{"compound": "NbS2Se4TaW", "space_group": "#8", "method": "PBE+D3(BJ)", "unit cell volume (18 atoms) [Å³]": 358.3}
{"compound": "EuIr4In2Ge4", "space_group": "I-42m", "method": "DFT-r2SCAN", "cell volume V [Å³]": 419.8, "number of atoms in the cell": 22}
{"compound": "calcium hafnium oxide (Ca2Hf3O8)", "space_group": "#12", "method": "MS0", "volume of the unit cell [Å³]": 365.5, "number of atoms in the cell": 26}
{"compound": "rhenium carbide (Re2C)", "space_group": "#194", "method": "RPBE", "unit cell volume (Z = 2) [Å³]": 70.74}